{"formula": "LiCr3O8", "sg": "C2/m", "xc": "HSE06", "largest atomic moment [μB]": 2.39, "magnetisation [T]": 0.00, "lead of parallel spins over the best other order [meV per magnetic atom]": -3}